MnPO5H [No. 2] was studied in r2SCAN+U, where its energy separation between the spin-up and spin-down valence band maxima equals 0.06 eV and its energy of the other spin channel's band edge above the conduction band minimum equals 1.11 eV.

Within r2SCAN+U, synchysite-(Ce) (CaCeC2O6F) is found to have an energy separation between the spin-up and spin-down valence band maxima of 2.09 eV and an energy of the other spin channel's band edge above the conduction band minimum of 0.85 eV.